Simulation summary

Ir1 Pt1 Ta1 V1 [Pmmm, orthorhombic] by r2SCAN => density of states at the Fermi level 0.51 per eV per atom
Pt7 V1 [I4/mmm, tetragonal] by r2SCAN => ⟨V_Bader⟩(V) 8.9 Å3, ⟨V_Bader⟩(Pt) 15.9 Å3
Pd5AgP [P4/mmm] by r2SCAN => electric field gradient Vzz at Ag 0.66 ×10²¹ V/m², silver electric field gradient (EFG) asymmetry parameter 0.00, electric field gradient Vzz at P 0.46 ×10²¹ V/m², phosphorus electric field gradient (EFG) asymmetry parameter 0.00
titanium aluminium carbide 312 [P63/mmc, hexagonal], Ti-site Sb (3-fold site), on 1 of 24 sublattice sites by r2SCAN => substitution energy E_sub 4.81 eV
AlPS2Se2 [P1] by PBEsol => total (electronic + ionic) dielectric constant 8.9
Hf1 O6 Ti2 [P-31m, trigonal] by r2SCANh => calculated minimum direct band gap 4.235 eV
P2 Pd8 Sb1 [C2/m, monoclinic] by r2SCAN => ⟨V_Bader⟩(Pd) 15.6 Å3, ⟨V_Bader⟩(Sb) 18.1 Å3, ⟨V_Bader⟩(P) 12.4 Å3
Ag1 F3 Zn1 [R-3c, rhombohedral] by r2SCAN => DOS effective mass md* of the conduction band 0.43 m0, NC (300 K) 7.1e+18 cm^-3, energy offset of the second conduction band from the first 3.99 eV, effective mass of holes 8.6 m0, effective hole mass for density of states calculations 30 m0, hole effective density of states (Nv) at 300 K 4.2e+21 cm^-3
CaAgAu [Pnma] by r2SCAN => interband contribution to ε2 at 3 eV 4.9, interband contribution to ε2 at 5 eV 4.7
Ag1 Al1 Ta1 [P21/m, monoclinic] by r2SCAN => ⟨V_Bader⟩(Ta) 18.6 Å3, ⟨V_Bader⟩(Ag) 18.8 Å3, ⟨V_Bader⟩(Al) 12.8 Å3
Ba3 F10 Hf1 [Cmcm, orthorhombic] by r2SCAN => distance to the convex hull 4 meV atom⁻¹, cohesive energy of the solid 5.74 eV per atom, mass density 5.84 g cm⁻³, formation enthalpy with spin-orbit coupling -4.216 eV per atom
Ni3 Pd3 Pt2 [Pmmm, orthorhombic] by PBEsol (remark: without LO-TO splitting) => maximum zone-center phonon frequency (no LO-TO splitting) 251 1/cm
As1 La4 N2 Te2 [C2/m, monoclinic] by r2SCAN+rVV10 => energy offset ΔE to the next same-spin valence band 0.00 eV
Pd3B [Pnma], Au substituting for Pd (14-fold site), 1 in 24 by PBEsol => DOS within ~0.4 eV of EF 0.380 states/eV per atom
B3 K1 O6 Zn1 [P-1, triclinic] by r2SCAN => frequency of the highest polar LO mode 1531 1/cm
Nb2SnReSe8 [Cm] by rev-vdW-DF2 => enthalpy of formation -0.53 eV per atom
Cr1 F12 Li6 [R-3, rhombohedral] by r2SCAN => distance to the convex hull 68 meV atom⁻¹, cohesive energy of the solid 3.96 eV per atom, mass density 2.83 g cm⁻³
Cu1 Ge2 Mg1 O6 [C2/c, monoclinic] by r2SCAN shifted to the HSE06 gap => static refractive index n(0) 1.79, ε_inf 3.20, n(589 nm) 1.82, static electronic birefringence 0.062, birefringence at 589 nm 0.069, Abbe number 39
Ba3 Cu2 Fe2 O5 Se2 [I4/mmm, tetragonal] by r2SCAN => linear pressure coefficient of Eg 43.3 meV/GPa, calculated band-gap deformation potential dE_g/d ln V -3.89 eV, calculated V(∂Eg^dir/∂V) -4.08 eV, fractional change in magnetic moment per fractional change in volume 0.10, bulk modulus (K) 90.0 GPa
As4 Be1 Mg1 Sn2 [I-4, tetragonal], missing As atom by r2SCAN+rVV10 with HSE06 band edges => ZPL energy for electron capture by the 0 charge state 0.78 eV, Franck–Condon relaxation energy on electron trapping by the 0 charge state 0.24 eV, mean phonon energy ħω for electron capture at q = 0 22 meV, lower bound to the Huang-Rhys S factor for electron capture at a centre in charge state 0 10.8, classical barrier for electron capture by multiphonon emission at a center of charge 0 0.31 eV, emission peak energy for radiative electron capture in charge state 0 0.54 eV
Mg1 Pt2 Zr1(111) slab [Fm-3m, cubic], terminated by half a plane of Mg, with Pt beneath by r2SCAN => surface energy per unit area 1.46 J m-2
Ag1 F6 Mn1 [P-1, triclinic] by r2SCAN+U and HSE06 => strongest IR peak position 544 1/cm, integrated molar absorption coefficient of the strongest IR band 1039 km/mol, combined IR intensity of all vibrational modes 3079 km/mol, frequency of the highest polar LO mode 730 1/cm
Bi1 Sb1 Te3 [P21/m, monoclinic], electrons as charge carriers by r2SCAN + spin-orbit coupling (remark: The undoped crystal's own electrons and holes change the coefficient by 10 μV/K or more up to 10¹⁸ per cm³ at 300 K, up to 10¹⁹ at 600 K and up to 10²⁰ at 900 K, and the second set's often at heavier doping and lower temperature too. Those values hang on the gap, and on giving electrons and holes the same relaxation time. r2SCAN usually makes a gap too narrow. HSE06 gives these bands a gap of 0.33 eV) => S at carrier concentration 1e+18 cm⁻³ and T = 300 K -368 uV/K, S at carrier concentration 1e+19 cm⁻³ and T = 300 K -287 uV/K, S at carrier concentration 1e+20 cm⁻³ and T = 300 K -108 uV/K, S at carrier concentration 1e+21 cm⁻³ and T = 300 K -25 uV/K
Al2 Ga1 In1 N4 [I-4, tetragonal], biaxially strained by +1.5% in the (001) plane by r2SCAN => cell length a 4.638 Å, unit-cell parameter c 8.880 Å, mass density 5.121 g cm⁻³, average nearest-neighbour interatomic distance 1.939 Å, shortest N–X distance (X in the first shell) 1.893 Å, longest N bond length in the first coordination shell 2.147 Å
Bi1 Mg1 Sb1 Sr2 [Cmc21, orthorhombic], Bi-site C, optimal growth conditions for forming the defect by r2SCAN+rVV10 with HSE06 band edges (remark: further charges may be stable) => energy of defect formation with the Fermi level at the gap centre 2.54 eV
Bi4 Ge1 Te7 [P-3m1, trigonal] by HSE06 + spin-orbit coupling => ni at 300 K 1.4e+18 cm^-3, ni at 600 K 8.3e+18 cm^-3, ni at 900 K 2.6e+19 cm^-3
Fe2 Mg1 O14 Sr6 W1 [C2, monoclinic], neutral missing O atom, in the oxygen-rich limit by r2SCAN+U => formation enthalpy 0.95 eV
Ba1 Ca2 P2(10-11) slab [P-3m1, trigonal], slab thickness = 10.8 Å by HSE06 => calculated minimum direct band gap 2.315 eV
La2W4SiGe3C2 [I4mm], +1.6% uniaxial strain along [110] by PET-MAD-S 1.6 (machine-learned potential) => lowest zone-center optical phonon frequency (negative if imaginary) 82.82 1/cm
Ba3 Ge3 Zn2 [Cmcm, orthorhombic] by r2SCAN => enthalpy of formation -0.54 eV per atom
cubic Li2Se(110) on a cubic CuI(110) substrate by r2SCAN+rVV10 with HSE06 band edges => band offset VBM(Li2Se) − VBM(CuI) -0.990 eV, band offset CBM(Li2Se) − CBM(CuI) 0.131 eV
In5 P3 Sb2 [C2, monoclinic], neutral antisite Sb on the P sublattice (site 1 of 2), calculated in a cell of 30 atoms by DD-RSH-CAM => calculated largest energy gap near the Fermi level 0.773 eV, calculated E_LUMO − E_HOMO 0.773 eV